Calculated properties

Crystal & Symmetry & Functional & Result \\
\hline
triclinic C13H10ClNO2 & P-1 & r²SCAN+rVV10 & calculated direct band gap 2.35 eV \\
orthorhombic Cu2SiS3 & Cmc2_1 & r2SCAN & Cu RMS displacement per axis at 298 K 0.117 angstrom; Si RMS displacement per axis at 298 K 0.081 angstrom; S RMS displacement per axis at 298 K 0.087 angstrom \\
monoclinic Na2Sn2S3 & Cm & r²SCAN+rVV10 shifted to the HSE06 gap & principal refractive index at 589 nm (axis inclined 28° to c) 2.90; refractive index along the b axis at 589 nm 2.94; n (λ = 589 nm, E at 41° to a) 3.27 \\
tetragonal Hf2TcAl & P4/mmm & r2SCAN & shear modulus of elasticity 88 GPa; Young's modulus (Y) 222 GPa \\